{"formula": "praseodymium tetraboride", "sg": "P4/mbm", "xc": "r²SCAN", "formation enthalpy [eV atom⁻¹]": -0.60}
{"formula": "Ga2 O5 Ti1", "sg": "P21", "case": "mobile electrons", "xc": "HSE06+SOC", "largest ratio of power factor to scattering time at 300 K [×10¹⁰ W/(m K² s)]": 5.5, "largest ratio of power factor to scattering time at 600 K [×10¹⁰ W/(m K² s)]": 9.5, "largest ratio of power factor to scattering time at 900 K [×10¹⁰ W/(m K² s)]": 11}
{"formula": "Heusler Rh2CuSn", "sg": "Fm-3m", "xc": "PBEsol+SOC", "high-energy cut-off of the phonon spectrum [meV]": 30}
{"formula": "Si (111) with a Lu3Si5 overlayer, with S segregation", "xc": "r2SCAN with HSE06 band edges", "remark": "this method failed its lab check", "electron injection barrier [eV]": 0.20, "hole injection barrier [eV]": 0.91}
{"formula": "Al5 Y6 Zn1", "sg": "Cmmm", "xc": "r²SCAN", "B_0 [GPa]": 66}
{"formula": "potassium hexachlorotellurate", "sg": "P21/c", "xc": "r2SCAN+rVV10", "elastic tensor component C11 [GPa]": 21.3, "elastic tensor component C12 [GPa]": 11.7, "elastic tensor component C13 [GPa]": 13.7, "elastic tensor component C22 [GPa]": 15.1, "elastic tensor component C23 [GPa]": 12.7, "elastic tensor component C33 [GPa]": 23.9}
{"formula": "Ag1 S2 Sc1", "sg": "P-3m1", "case": "mobile electrons", "xc": "r2SCAN+SOC", "remark": "The undoped crystal's own electrons and holes change the coefficient by 10 μV/K or more up to 10¹⁸ per cm³ at 900 K, and the second set's often at heavier doping and lower temperature too. Those values hang on the gap, and on giving electrons and holes the same relaxation time. r2SCAN usually makes a gap too narrow. HSE06 gives these bands a gap of 1.91 eV", "largest ratio of power factor to scattering time at 300 K [×10¹⁰ W/(m K² s)]": 11, "largest ratio of power factor to scattering time at 600 K [×10¹⁰ W/(m K² s)]": 34, "largest ratio of power factor to scattering time at 900 K [×10¹⁰ W/(m K² s)]": 65}
{"formula": "P4/nmm LaOF (100)/C2/m Ga2O3 (100) junction", "xc": "r2SCAN+rVV10", "work of separation [J m-2]": 1.03, "d_min (film–substrate) [Å]": 1.91, "interfacial dipole shift [eV]": -1.77}